First-principles data

Crystal, Symmetry, Case, Functional, Remark, Result
Bi4Sc2Sr3, No. 12, hole-type charge carriers, r2SCAN + SOC, "The undoped crystal's own electrons and holes change the coefficient by 10 μV/K or more up to 10¹⁸ per cm³ at 300 K, up to 10²⁰ at 600 K and up to 10²⁰ at 900 K, and the second set's often at heavier doping and lower temperature too. Those values hang on the gap, and on giving electrons and holes the same relaxation time. r2SCAN usually makes a gap too narrow", "Seebeck coefficient (1e+18 cm⁻³ doping, 300 K) 338 μV K⁻¹; Seebeck coefficient (1e+19 cm⁻³ doping, 300 K) 319 μV K⁻¹; Seebeck coefficient (1e+20 cm⁻³ doping, 300 K) 146 μV K⁻¹"
In6O9PtSi2, No. 225, conduction electrons, HSE06 + SOC, -, "Seebeck coefficient (1e+18 cm⁻³ doping, 300 K) -467 μV K⁻¹; Seebeck coefficient (1e+19 cm⁻³ doping, 300 K) -272 μV K⁻¹; Seebeck coefficient (1e+20 cm⁻³ doping, 300 K) -106 μV K⁻¹; Seebeck coefficient (1e+21 cm⁻³ doping, 300 K) -27 μV K⁻¹"